BEEF-vdW run on rhombohedral PbBi₃Fe₃TiO₁₂ (R3, no. 146) (remark: doubtful: it includes the strain energy of another functional's geometry) finished: formation energy = -1.49 eV/atom
r2SCAN meta-GGA run on Mg4NiPd3 (R-3m) finished: formation energy = -0.55 eV/atom